Co2TiO4 [Imma] was studied in r2SCAN+U, where its energy above the convex hull equals 15 meV per atom and its ρ$_{calc}$ equals 5.03 g/cm3. As measured, Co2TiO4 (spinel, Fd-3m) has a density of 5.12 g/cm³ (X-ray density).